Formula  Space group  Theory  Result
paranatrolite (Na2Al2Si3O10·3H2O)  -  r2SCAN  electron effective mass me* along the b direction 0.52 m0; electron effective mass perpendicular to that direction 0.51 m0
Ag9Au2Zn  P4/mmm  r2SCAN  DOS(EF) 0.26 per eV per atom
C16H10CdN6S2  P-1  HSE06  calculated band gap of the monolayer 2.78 eV
Sc3MgN  Cm  r2SCAN  ρλ along the worst axis 125 ×10⁻¹⁶ Ω m²